Within r2SCAN, ZrAlGe (Cmcm) is found to have a mean Bader effective charge QB of Zr of 1.23 e, a mean Bader effective charge QB of Al of -0.17 e and a mean Bader effective charge QB of Ge of -1.06 e.
Within r2SCAN, CaAg3In3 (Pmmn) is found to have a mean Bader effective charge QB of Ca of 1.45 e, a mean Bader effective charge QB of Ag of -0.58 e and a mean Bader effective charge QB of In of 0.10 e.
Within r2SCAN+rVV10, In2Sb2O5Cl2 (P-1) is found to have a mean Bader effective charge QB of In of 1.97 e, a mean Bader effective charge QB of Sb of 1.92 e, a mean Bader effective charge QB of O of -1.28 e and a mean Bader effective charge QB of Cl of -0.68 e.
Within r2SCAN, Ba2H3F (Pmc21) is found to have a mean Bader effective charge QB of Ba of 1.50 e, a mean Bader effective charge QB of H of -0.71 e and a mean Bader effective charge QB of F of -0.87 e.
FePd2Pt (P4/mmm) was studied in r2SCAN, where its mean Bader effective charge QB of Fe equals 0.92 e, its mean Bader effective charge QB of Pd equals -0.17 e and its mean Bader effective charge QB of Pt equals -0.58 e.
Sr3Ca12Ag (P4/mmm) was studied in r2SCAN, where its mean Bader effective charge QB of Sr equals 0.85 e, its mean Bader effective charge QB of Ca equals 0.01 e and its mean Bader effective charge QB of Ag equals -2.71 e.
ZnMn3Cr8S16 (R3m) was studied in r2SCAN, where its mean Bader effective charge QB of Zn equals 0.98 e, its mean Bader effective charge QB of Mn equals 1.24 e, its mean Bader effective charge QB of Cr equals 1.43 e and its mean Bader effective charge QB of S equals -1.01 e.
Within r2SCAN, Ba4Ga2O7 (P21/c) is found to have a mean Bader effective charge QB of Ba of 1.56 e, a mean Bader effective charge QB of Ga of 1.82 e and a mean Bader effective charge QB of O of -1.41 e.
C24H14F12N4O8Rh2 (P-1) was studied in r2SCAN+rVV10, where its mean Bader effective charge QB of Rh equals 1.16 e, its mean Bader effective charge QB of C equals 0.80 e, its mean Bader effective charge QB of O equals -1.14 e, its mean Bader effective charge QB of N equals -1.33 e, its mean Bader effective charge QB of H equals 0.06 e and its mean Bader effective charge QB of F equals -0.67 e.
Zr2TaZn (P4/mmm) was studied in r2SCAN, where its mean Bader effective charge QB of Zr equals 0.96 e, its mean Bader effective charge QB of Ta equals -0.90 e and its mean Bader effective charge QB of Zn equals -1.03 e.
CsZn4(BO3)(PO4)2 (P21/m) was studied in r2SCAN, where its mean Bader effective charge QB of Cs equals 0.91 e, its mean Bader effective charge QB of Zn equals 1.39 e, its mean Bader effective charge QB of B equals 2.42 e, its mean Bader effective charge QB of P equals 3.88 e and its mean Bader effective charge QB of O equals -1.51 e.
Within r2SCAN+U+rVV10, K3FeCl5 (I422) is found to have a mean Bader effective charge QB of K of 0.87 e, a mean Bader effective charge QB of Fe of 1.30 e and a mean Bader effective charge QB of Cl of -0.78 e.